r²SCAN predicts that orthorhombic Li₂NpO₄ in #62 has an energy above hull of 0.0 meV/atom, a cohesive energy of 5.48 eV/atom, a density of 6.54 g/cm³ and a formation energy with spin-orbit coupling of -2.815 eV/atom. Experimentally, Li2NpO4 (phase not stated) has a formation enthalpy of -1828.2 kJ/mol (298.15 K).
r2SCAN+rVV10 with HSE06 band edges gives MnPt(110) on top of Bi₂In₄S₉(001) (remark: this method failed a lab check: a barrier's change between two metals on one substrate) a hole barrier of 1.94 eV.
r2SCAN+rVV10 gives the InAs(110)/PrOI(001) interface a work of separation of 0.22 J/m², a shortest distance across of 3.76 Å and an interface dipole of 0.24 eV.
r²SCAN predicts that hexagonal Mn₂Sn in #194 has an electrons per atom (filled shells, Mn 3d) of 5.6, a band centre from the Fermi level (filled shells, Mn 3d) of -3.26 eV, an electrons per atom (filled shells, Sn 5s) of 1.6, a band centre from the Fermi level (filled shells, Sn 5s) of -8.22 eV, an electrons per atom (filled shells, Sn 5p) of 3.5 and a band centre from the Fermi level (filled shells, Sn 5p) of -3.50 eV.
r2SCAN+D3(BJ)-ATM predicts that rhombohedral Sc₃Ga₂Al₂N₇ in #160 has a hole mass (harmonic mean over directions) of 0.611 m_e.
r2SCAN with HSE06 band edges gives the point defect N(O) in Ruddlesden–Popper Nd₂Ti₂O₅S₂ (8g site at (0, 0.5, 0.1), under growth conditions most favorable to the defect) a formation energy with Fermi level in mid gap of 1.33 eV.
PBEsol predicts that rhombohedral GeC in #160 (remark: without LO-TO splitting) has a highest zone-center phonon frequency of 775 cm⁻¹.
PBEsol gives rhombohedral HfTi₂C₂ in #166 a formation energy of -0.79 eV per atom.
r2SCAN+rVV10 with HSE06 band edges gives P63/mmc V2AlC(0001) on Fm-3m KBr(100) (remark: this method failed a lab check: a barrier's change between two metals on one substrate) an electron barrier of 0.543 eV and a hole barrier of 4.97 eV.
r2SCAN+U gives monoclinic Am₂TiVO₆ in #12 a states at Fermi level with spin-orbit coupling of 0.90 per eV per atom.
r²SCAN gives orthorhombic FeCo₇ in #47 a bulk modulus of 207 GPa.
r2SCAN+rVV10 predicts that triclinic C₁₄H₁₇N₃O₅ in #2 has a calculated band gap of 2.99 eV.
r²SCAN gives rhombohedral FrTl(SO₄)₂ in #148 a field gradient Vzz (Fr) of 10.6 ×10²¹ V/m², a field gradient's asymmetry (Fr) of 0.00, a field gradient Vzz (Tl) of -2.64 ×10²¹ V/m², a field gradient's asymmetry (Tl) of 0.00, a field gradient Vzz (S) of -2.56 ×10²¹ V/m² and a field gradient's asymmetry (S) of 0.00.
r2SCAN with HSE06 band edges gives the point defect N(O) in monoclinic InGa₃O₆ in #8 (at (0.31, 0, 0.41), Wyckoff 2a) (remark: The perfect crystal gains by a distortion that a defect or a carrier set off in another calculation, so it is probably unstable at 0 K, and these numbers are for the undistorted form) a zero phonon line (electron capture at charge 0) of 2.15 eV, a relaxation energy (electron capture at charge 0) of 0.99 eV, a mean phonon energy (electron capture at charge 0) of 54 meV, a lower bound on the Huang Rhys factor (electron capture at charge 0) of 18.2, a classical barrier to nonradiative capture (electron capture at charge 0) of 0.34 eV and an emission peak if radiative (electron capture at charge 0) of 1.16 eV.
r²SCAN predicts that Ca2Au9Zn3 in C222 has a colour CIELAB (L*) of 87, a colour CIELAB (a*) of -1, a colour CIELAB (b*) of 5 and a colour CIELAB (C*) of 5.
r²SCAN gives the (11-2) surface of Sr2Mg(BO3)2 in C2/m (ending in 2 O over Sr, from the bulk band edges) a surface ionization energy of 5.49 eV.
r²SCAN gives orthorhombic LiTiO(PO₄) an electron Frohlich coupling of 8.95, a hole Frohlich coupling of 4.10, a hole polaron binding of 395 meV, a hole polaron mass of 8.8 m_e and a mean longitudinal polar phonon of 91 meV.
r2SCAN+SOC predicts that infinite-layer nickelate GdNiO₂ (at 4 gigapascals) has a density of states within about 0.2 eV of the Fermi level of 0.125 states/eV per atom, a largest spin moment on one atom of 6.733 μB and a largest orbital moment on one atom, in size of 0.059 μB.
r2SCAN+rVV10 predicts that orthorhombic Ag₂MnSnSe₄ in #31 has a mean Bader basin volume (Ag) of 23.6 Å³, a mean Bader basin volume (Mn) of 15.5 Å³, a mean Bader basin volume (Sn) of 21.3 Å³ and a mean Bader basin volume (Se) of 32.1 Å³.
HSE06 gives the (110) surface of FeCo3Ge in Cmcm (7.6 Å film) (remark: doubtful) a work function of 4.38 eV.
r²SCAN gives cubic NiRh₂Te₄ in #227 a formation energy of -0.42 eV per atom.
r2SCAN+U shifted to the HSE06 gap gives Ce2W3O12 in C2/c a refractive index at long wavelengths of 1.96, an electronic permittivity of 3.84, a refractive index at 589 nm of 2.00, a birefringence at long wavelengths of 0.049, a birefringence at 589 nm of 0.052 and a Abbe number of 33.
PBEsol gives NbVIr10 in C2/m (on the lattice of ZrNbIr10) an elastic Debye temperature of 427.4 K.
r²SCAN predicts that Co5Al4Si in P4/mmm has a formation energy of -0.52 eV per atom.